Calculated properties

| Compound | Space group | Functional | Remark | Result |
|---|---|---|---|---|
| GaAg2LaS4 | I-4, #82 | MS-B86bl | - | unit cell volume 409.1 Å³; number of formula units Z 2 |
| Nb3K2CsO9 | P4mm, #99 | r²SCAN | - | unit cell volume (Z = 1) 228.6 Å³ |
| Ti4TaV3Mn2 | Amm2 | HSE12s | - | unit cell volume 291.4 Å³; number of formula units Z 2; volume per atom 14.57 Å³ |
| CrScO3 | Pnma, #62 | rigid-ion Morse (force field) | not the ground state | unit cell volume (Z = 4) 207.1 Å³; volume per atom 10.35 Å³ |